Mo5Ge3 (P63/mcm) by vdW-DF2 => unit cell volume 265.6 Å³, number of formula units Z 2
KAlH4 (F-43m) by HSE => unit cell volume (Z = 4) 426.0 Å³, volume per atom 17.75 Å³
BaSrCdPBi (Cmc21) by HSE => unit cell volume (Z = 4) 657.5 Å³
MgZnO2 (I41/amd) by rigid-ion Morse (force field) => unit cell volume (16 atoms) 148.6 Å³, volume per atom 9.288 Å³
In3Al2P3Sb2 (Cm) by PET-MAD-S 1.6 (machine-learned potential) => unit cell volume 533.9 Å³, number of atoms in the cell 20
NaCdP (Pnma) by r²SCAN => unit cell volume 250.8 Å³, number of atoms in the cell 12
In9Al2GaTe3Se9 (P31m) by PBE+D3(BJ) => unit cell volume 716.1 Å³, number of atoms in the cell 24, volume per atom 29.84 Å³
Cu3Au-type MnPt3 by GGA-PBE => unit cell volume (Z = 1) 60.74 Å³, volume per atom 15.19 Å³
Nb4CN3 (P-6m2) by DFT-LDA => unit cell volume (8 atoms) 85.26 Å³
Mn2MoAl (Fm-3m) by r²SCAN => unit cell volume 232.0 Å³, number of atoms in the cell 16
PbZn5S6 (P3m1) by SevenNet-0 (machine-learned potential) => unit cell volume (12 atoms) 264.7 Å³, volume per atom 22.05 Å³
TiO2 (Pbcn) by r2SCANh => unit cell volume 244.8 Å³, number of atoms in the cell 24